First-principles data

With DFT (r2SCAN), we obtain for the Ge 3d core level of YbRu2Ge2 (space group I4/mmm) (reference: germanium, in space group 227) a binding energy relative to the Fermi level of 28.22 eV, a BE shift of -1.14 eV, an initial-state term of the binding energy shift ΔEB of -0.89 eV and a final-state contribution to the CLS of -0.25 eV. With DFT (r2SCAN), we obtain for the Cu 2p core level of mohite (Cu2SnS3) (reference: copper, in space group 225) a binding energy relative to the Fermi level of 932.31 eV, a BE shift of -0.39 eV, an initial-state term of the binding energy shift ΔEB of -0.92 eV and a final-state contribution to the CLS of 0.53 eV. Calculations on the W 4f core level of WAl5 (space group P6322) (reference: tungsten, in space group 229) with DFT (r2SCAN) yield a binding energy relative to the Fermi level of 30.79 eV, a BE shift of -0.61 eV, an initial-state term of the binding energy shift ΔEB of -0.45 eV and a final-state contribution to the CLS of -0.16 eV. Calculations on the Zr 3d core level of Mn5Si3-type Zr5Si3 (reference: zirconium, in space group 194) with DFT (r2SCAN) yield a binding energy relative to the Fermi level of 178.75 eV, a BE shift of -0.05 eV, an initial-state term of the binding energy shift ΔEB of -0.17 eV and a final-state contribution to the CLS of 0.11 eV.